Simulation summary

We ran r2SCAN with the coupling to phonons on AlB2-type YB2 [P6/mmm] and found that its Sommerfeld coefficient γ in r2SCAN, with any correction for spin-orbit coupling is 2.84 mJ/(mol K²).